Within r2SCAN, MgAg2 [Cmcm] is found to have a width of the energy range where the principal components of Re ε differ in sign of 0.00 eV and an absorptive part ε<sub>2</sub> of the interband dielectric function averaged from 800 to 2500 nm of 24.